Simulation summary

According to r2SCAN+rVV10, a TiC(100)/CoSi(100) junction has a work of separation of 3.57 J/m², a shortest distance across of 1.94 Å and a contact potential of 0.0429 eV.
According to r2SCAN+rVV10 with HSE06 band edges, a vacancy on the O sublattice in Bi2WO4(TeO3)2 [C2/c] (8f site at (0.0, 0.1, 0.9)) has a zero phonon line (electron capture at charge +1) of 2.10 eV, a relaxation energy (electron capture at charge +1) of 0.67 eV, a mean phonon energy (electron capture at charge +1) of 55 meV, a lower bound on the Huang Rhys factor (electron capture at charge +1) of 12.1, a classical barrier to nonradiative capture (electron capture at charge +1) of 0.77 eV and an emission peak if radiative (electron capture at charge +1) of 1.43 eV.